Computed values

* Co4MoTi5 (space group P4/mmm): HSE12s density of states N(E) averaged over approximately E_F ± 0.4 eV 0.621 states/eV per atom
* HfNi3TiW (space group R3m): LDA density of states N(E) averaged over approximately E_F ± 0.4 eV 1.190 states/eV per atom